DFT results

When Rb2Pd3PtO6 [R-3m] is calculated with HSE, the calculated lowest direct bandgap is 2.96 eV.

When RbLa(O2)2 [No. 122] is calculated with HSE, the calculated lowest direct bandgap is 5.34 eV, the D_calc is 4.32 g cm⁻³ and the E_hull (compound itself excluded from the hull) is 84 meV/atom.

We ran HSE on Tl3InS4 [P-3m1] and found that its calculated lowest direct bandgap is 1.39 eV.

We ran HSE on TlBa2SbTe4 [No. 12] and found that its calculated lowest direct bandgap is 1.32 eV.

When MgIn2Se2S2 [No. 166] is calculated with r²SCAN, the calculated lowest direct bandgap is 1.63 eV.

When K2Pd3O4 [No. 69] is calculated with r²SCAN, the calculated lowest direct bandgap is 1.42 eV.

We ran r²SCANh on RbTaO3 (rubidium tantalate) [No. 38] and found that its calculated lowest direct bandgap is 4.30 eV, its calculated band gap including spin-orbit coupling is 3.58 eV, its D_calc is 7.92 g cm⁻³ and its E_hull (compound itself excluded from the hull) is 25 meV/atom.

Experiment gives WS2 (R3m) a smallest direct gap of 2.06 eV (3R, 77 K, A exciton transition energy, exciton binding not added). We ran HSE on 3R-tungsten disulfide and found that its calculated lowest direct bandgap is 2.35 eV.